We ran DFT (PBEsol) on LuNbO4 [P2/c] and found that its volume of the conventional unit cell is 139.6 Å³ and its number of formula units Z is 2. When Hf₃Cu₄Ga₂ [#12] is calculated with r2SCAN meta-GGA, the volume of the conventional unit cell (18 atoms) is 282.8 Å³. When chalcopyrite magnesium silicon diphosphide [#122] is calculated with DFT-LDA, the volume of the conventional unit cell (16 atoms) is 324.2 Å³. When Sr3SmZr4F25 [Cm] is calculated with PBE0, the volume of the conventional unit cell is 1336 Å³, the number of atoms in the cell is 66 and the volume per atom is 20.25 Å³.